CsMnVO4 (F-43m) by DFT (r2SCAN) => mass per unit volume 3.33 g cm⁻³, energy above the lowest-energy combination of other phases 25 meV atom⁻¹, E_coh per atom 5.25 eV/atom
MgPd (P4/mmm) by DFT (r2SCAN) => mass per unit volume 6.93 g cm⁻³, energy above the lowest-energy combination of other phases -79 meV atom⁻¹, E_coh per atom 3.62 eV/atom, DOS at the Fermi level 0.33 per eV per atom
Gd₂O₂Te (I4/mmm) by DFT (r2SCAN) => mass per unit volume 7.95 g cm⁻³, energy above the lowest-energy combination of other phases -146 meV atom⁻¹, E_coh per atom 6.39 eV/atom
CrCuFe₄O₈ (C2/m) by r2SCAN+U => mass per unit volume 5.27 g cm⁻³, energy above the lowest-energy combination of other phases 64 meV atom⁻¹, DOS at the Fermi level 0.14 per eV per atom
CrO₆Sr₂Tc (C2/m) by r2SCAN+U => mass per unit volume 5.90 g cm⁻³, energy above the lowest-energy combination of other phases -51 meV atom⁻¹, DOS at the Fermi level 0.29 per eV per atom
BaOs₂P₂ (I4/mmm) by optB86b-vdW => mass per unit volume 9.70 g cm⁻³, energy above the lowest-energy combination of other phases -83 meV atom⁻¹, DOS at the Fermi level 0.39 per eV per atom
GeNb₂Ti (P4₂/mmc) by DFT (r2SCAN) => mass per unit volume 7.60 g cm⁻³, energy above the lowest-energy combination of other phases 113 meV atom⁻¹, E_coh per atom 5.71 eV/atom, DOS at the Fermi level 1.22 per eV per atom
LaCoSn (P4/nmm) by DFT (r2SCAN) => mass per unit volume 7.04 g cm⁻³, DOS at the Fermi level 0.35 per eV per atom